{"formula": "tetragonal Sc4SbTe3", "sg": "I4/mmm", "xc": "r2SCAN+rVV10", "wavelength of the dip in reflectivity [nm]": 730, "reflectance R(λ_dip) [%]": 24}
{"formula": "La3Pt8Zn", "sg": "R3m", "xc": "r²SCAN", "wavelength of the dip in reflectivity [nm]": 600, "reflectance R(λ_dip) [%]": 49}
{"formula": "CaAg4Al8Si", "sg": "P4mm", "xc": "r²SCAN", "wavelength of the dip in reflectivity [nm]": 670, "reflectance R(λ_dip) [%]": 40}
{"formula": "cubic NbFe2Ru", "sg": "F-43m", "xc": "r²SCAN", "wavelength of the dip in reflectivity [nm]": 570, "reflectance R(λ_dip) [%]": 55}
{"formula": "cubic SrZn", "sg": "Pm-3m", "xc": "r²SCAN", "wavelength of the dip in reflectivity [nm]": 700, "reflectance R(λ_dip) [%]": 57}
{"formula": "rhombohedral Sc3Rh4In", "sg": "R-3m", "xc": "r²SCAN", "wavelength of the dip in reflectivity [nm]": 420, "reflectance R(λ_dip) [%]": 34}
{"formula": "tetragonal HfPt4Zn2In", "sg": "P4/mmm", "xc": "r²SCAN", "wavelength of the dip in reflectivity [nm]": 630, "reflectance R(λ_dip) [%]": 48}
{"formula": "tetragonal Ca4AlSn3", "sg": "I4/mcm", "xc": "r²SCAN", "wavelength of the dip in reflectivity [nm]": 720, "reflectance R(λ_dip) [%]": 45}
{"formula": "tetragonal CuZn3Al12", "sg": "P4/mmm", "xc": "r²SCAN", "wavelength of the dip in reflectivity [nm]": 670, "reflectance R(λ_dip) [%]": 76}
{"formula": "AgZn4Al", "sg": "F-43m", "xc": "r²SCAN", "wavelength of the dip in reflectivity [nm]": 670, "reflectance R(λ_dip) [%]": 76}
{"formula": "tetragonal La3Pt2Si2N3", "sg": "I4/mmm", "xc": "r²SCAN", "wavelength of the dip in reflectivity [nm]": 660, "reflectance R(λ_dip) [%]": 26}
{"formula": "Ta3Ru2Pt", "sg": "Cmmm", "xc": "r²SCAN", "wavelength of the dip in reflectivity [nm]": 670, "reflectance R(λ_dip) [%]": 52}